First-principles data

| compound | symmetry | case | method | cleavage energy E_cl [J m⁻²] |
|---|---|---|---|---|
| Bi2 Te3 | #160 | nanosheet, 1-layer | rVV10 | 0.4 |
| Co1 F2 O6 S2 | #147 | nanosheet, 1-layer | r2SCAN+rVV10 | 0.2 |
| V2Sn2S3Se5 | Cm | sheet, 1 layer | rVV10 | 0.4 |
| S4 Sn1 W1 | #59 | nanosheet, 3-layer-thick film | rVV10 | 0.5 |
| ordered InGaSe2.5Te0.5 | #8 | nanosheet, 2-layer-thick film | r2SCAN+D3(BJ) | 0.3 |
| HgGaTeI | P3m1 | sheet, 1 layer | PET-OMat-S+D3(BJ) (machine-learned potential) | 0.3 |
| Mo2S2SeTe | C2/m | sheet, 1 layer | rVV10 | 0.4 |
| Se6 Ti1 V2 | #12 | nanosheet, 2-layer-thick film | rVV10 | 0.4 |
| Br1 F6 Hg1 P1 | #1 | nanosheet, 1-layer | r2SCAN+D3(BJ) | 0.4 |
| Hf1 S4 Se2 Sn2 | #12 | nanosheet, 3-layer-thick film | BEEF-vdW | 0.2 |
| Br4 Mn1 Pb1 | #10 | nanosheet, 2-layer-thick film | SevenNet-0+D3(BJ) (machine-learned potential) | 0.2 |
| ZrSe2I2 | C2/m | sheet, 2 layers | rVV10 | 0.3 |
| S1 Se1 Si1 | #14 | nanosheet, 1-layer | r2SCAN+D3(BJ) | 0.2 |
| Si2 Te3 | #162 | nanosheet, 3-layer-thick film | r2SCAN+rVV10 | 0.3 |
| Cl6 Ir1 Li2 | #148 | nanosheet, 1-layer | r2SCAN+rVV10 | 0.2 |
| Mo1 S1 Te1 | #59 | nanosheet, 2-layer-thick film | r2SCAN+D3(BJ)-ATM | 0.3 |
| ordered TiS0.5Te1.5 | #6 | nanosheet, 1-layer | r2SCAN+D3(BJ) | 0.4 |
| I2 S2 Zr1 | #2 | nanosheet, 2-layer-thick film | PET-OMAD-S+D3(BJ) (machine-learned potential) | 0.5 |
| ordered Hf0.25Zr0.75Se2 | #166 | nanosheet, 3-layer-thick film | r2SCAN+D3(BJ) | 0.3 |